VASP (PBEsol) gives CdTe-based alloy (MgTe fraction: 8%, dopant: Li, doping level: 10^17/cm³, growth temp.: 800 °C, anion share: 0.65) a base-10 logarithm of the hole concentration per cm³ of 17.18, an acceptor level measured from the valence-band edge of 0.0624 eV, a base-10 logarithm of the equilibrium solubility in cm⁻³ of 21.10 and a μ − μ_sat of -0.857 eV. VASP (PBEsol) gives beryllium-doped GaAs with a dopant concentration of 10^20 cm⁻³, annealed at 400 °C after growth at 750 °C, an anion share of 0.6 and a hydrogen partial pressure of 10^−1 bar a base-10 logarithm of the hole concentration per cm³ of 20.00, an acceptor level measured from the valence-band edge of 0.0202 eV and a μ − μ_sat of -0.414 eV. Our DFT code (r2SCAN) gives SnO, doped with 10^17 cm⁻³ Na, grown at 400 °C with anion share 1 a base-10 logarithm of the hole concentration per cm³ of 19.35, an acceptor level measured from the valence-band edge of 0.0606 eV, a base-10 logarithm of the equilibrium solubility in cm⁻³ of 19.53 and a μ − μ_sat of -0.387 eV. Our DFT code (r2SCAN) gives hexagonal 4H-SiC with Al at a doping level of 10^20.2 cm⁻³ (growth conditions: 1425 °C, anion share 1) a base-10 logarithm of the hole concentration per cm³ of 19.77, an acceptor level measured from the valence-band edge of 0.160 eV, a log₁₀ of the charge carried by compensating defects in e per cm³ of 15.58 and a μ − μ_sat of 0.283 eV. VASP (PBEsol with hybrid band edges) gives GaAs-based alloy (GaP fraction: 40%, dopant: Mg, doping level: 10^17.9/cm³, growth temp.: 1000 °C, anion share: 0.7) a base-10 logarithm of the hole concentration per cm³ of 17.82, an acceptor level measured from the valence-band edge of 0.0279 eV and a μ − μ_sat of -0.516 eV. Our DFT code (r2SCAN) predicts that GaSb:Zn (N_Zn = 10^17.6 cm⁻³, T_growth = 500 °C, anion share = 0.55) has a base-10 logarithm of the hole concentration per cm³ of 17.84 and a μ − μ_sat of -0.971 eV. VASP (PBEsol with hybrid band edges) gives the 4H polytype of SiC containing 10^18.9 Al dopant atoms/cm³ after 2000 °C growth in a 10^−1 bar hydrogen ambient with anion share 1 followed by annealing at 1200 °C (remark: hydrogen from H2 or its compound with the anion, whichever gives it the lower chemical potential) a base-10 logarithm of the hole concentration per cm³ of 16.56, an acceptor level measured from the valence-band edge of 0.354 eV, a log₁₀ of the charge carried by compensating defects in e per cm³ of 15.14, a base-10 logarithm of the equilibrium solubility in cm⁻³ of 20.11 and a μ − μ_sat of -0.937 eV. VASP (PBEsol with hybrid band edges) gives silicon-doped BP with a dopant concentration of 10^20.35 cm⁻³, annealed at 700 °C after growth at 1100 °C, an anion share of 0.5 and a hydrogen partial pressure of 10^−1 bar a base-10 logarithm of the hole concentration per cm³ of 18.48, a base-10 logarithm of the equilibrium solubility in cm⁻³ of 18.64 and a μ − μ_sat of 0.480 eV. VASP (PBEsol with hybrid band edges) predicts that BAs doped with zinc (10^19.65 cm⁻³) and nitrogen (10^15.4 cm⁻³) and annealed at 700 °C following growth at 900 °C in 10^−1 bar of hydrogen with anion share 0 has a base-10 logarithm of the hole concentration per cm³ of 19.65, an acceptor level measured from the valence-band edge of 0.0896 eV, a log₁₀ of the charge carried by compensating defects in e per cm³ of 13.11, a base-10 logarithm of the equilibrium solubility in cm⁻³ of 15.78 and a μ − μ_sat of 1.51 eV. VASP (PBEsol) gives Ge with 35% Si, doped with 10^19.5 cm⁻³ Ga, grown at 900 °C a base-10 logarithm of the hole concentration per cm³ of 19.51 and a μ − μ_sat of -0.614 eV. VASP (PBEsol with hybrid band edges) predicts that Ge, doped with 10^20.27 cm⁻³ Ga, grown at 800 °C has a base-10 logarithm of the hole concentration per cm³ of 20.27. VASP (PBEsol with hybrid band edges) gives SnS:Na (N_Na = 10^18.2 cm⁻³, T_growth = 275 °C, anion share = 1) a base-10 logarithm of the hole concentration per cm³ of 18.33, a base-10 logarithm of the equilibrium solubility in cm⁻³ of 19.61 and a μ − μ_sat of -0.310 eV.